First-principles data

At the HSE06 level, a terbium-for-cadmium substitution in InCdPS in R3m, rhombohedral (remark: 4f levels left out) shows a transition level above valence band (+1/0) of 1.56 eV and a transition level below conduction band (+1/0) of 0.01 eV. At the HSE06 level, a silicon-for-titanium substitution in titanium-oxygen glass (33.3 at.% Ti and 66.7 at.% O) (avg. over sites) (remark: this method failed its lab check; a learned potential made the glass; the carrier often lies away from the defect) shows a transition level above valence band (0/-1) of 3.54 eV, a transition level below conduction band (0/-1) of 0.70 eV, a transition level above valence band (-1/-2) of 3.74 eV and a transition level below conduction band (-1/-2) of 0.50 eV. At the DD-RSH-CAM level, a silicon-for-aluminum substitution in Al₂Cu₂Te₃Se in C2, monoclinic (remark: further charges may be stable) shows a transition level above valence band (+1/-1) of 1.55 eV and a transition level below conduction band (+1/-1) of 0.94 eV. At the HSE06 level, Ru on La's site in amorphous La2O3 (mean over sites) (remark: this method failed its lab check; a learned potential made the glass) shows a transition level above valence band (0/-1) of 2.97 eV and a transition level below conduction band (0/-1) of 1.81 eV. At the DD-RSH-CAM level, interstitial Ti in orthorhombic CaTiO3 in Pnma (remark: By its imaginary polar vibration the perfect crystal would distort at 0 K, and these numbers are for the undistorted form) shows a transition level above valence band (+4/+3) of 4.00 eV and a transition level below conduction band (+4/+3) of 0.94 eV. At the HSE06 level, an interstitial hydrogen atom in AlScLa₂O₆ in P2₁/c, monoclinic shows a transition level above valence band (+1/-1) of 3.94 eV and a transition level below conduction band (+1/-1) of 1.97 eV. According to r2SCAN+rVV10 with HSE06 band edges, a tellurium interstitial in In₂TeSe₂ in I4₁md, tetragonal (remark: further charges may be stable) has a transition level above valence band (+2/0) of 0.38 eV and a transition level below conduction band (+2/0) of 1.83 eV. According to r2SCAN with HSE06 band edges, a silicon interstitial in devitrite (Ca₃Na₂Si₆O₁₆) has a transition level above valence band (+4/+2) of 2.79 eV, a transition level below conduction band (+4/+2) of 3.30 eV, a transition level above valence band (-1/-2) of 5.31 eV and a transition level below conduction band (-1/-2) of 0.78 eV.